* Ca2Cu6P5 [No. 139]: DFT (PBEsol) unit cell volume (Z = 2) 380.7 Å³, volume per atom 14.64 Å³
* BeTe2Zn [No. 115]: HSEsol unit cell volume 99.32 Å³, number of formula units Z 1
* AsAu2PSr2 [No. 187]: MACE-MPA-0 (machine-learned potential) unit cell volume 146.2 Å³, number of atoms in the cell 6, volume per atom 24.37 Å³
* PbSi3 [P3m1]: DFT (PBEsol) unit cell volume (4 atoms) 96.68 Å³, volume per atom 24.17 Å³
* Fe4N5Zr [No. 119]: r2SCAN meta-GGA unit cell volume (Z = 2) 235.8 Å³
* TaWB2 [Imma]: r2SCAN meta-GGA unit cell volume 172.2 Å³, number of formula units Z 4
* TiCuW2 [R3m]: DFT (PBEsol) unit cell volume (hexagonal axes, Z = 3) 181.4 Å³
* K2NbCl2Br4 [C2/m]: DFT (PBEsol) unit cell volume 523.9 Å³, number of atoms in the cell 18
* kyawthuite (BiO4Sb): DFT (PBEsol) unit cell volume (Z = 4) 321.6 Å³
* AgF4Li2 [No. 15]: r2SCAN meta-GGA unit cell volume 305.8 Å³, number of formula units Z 4
* CuInTe2 [I-42d]: PW91 unit cell volume (Z = 4) 496.5 Å³
* delafossite copper aluminum oxide [No. 166]: r2SCAN meta-GGA unit cell volume (hexagonal axes, Z = 3) 118.8 Å³